First-principles data

Task: estimate the DFT (r2SCAN) result for Cu3PtO6 in #146 (at 300 K).
Answer: phonon frequency at 50% of cumulative κ_lat (grain size 100 nm) 88 cm^-1 and phonon frequency at 90% of cumulative κ_lat (grain size 100 nm) 208 cm^-1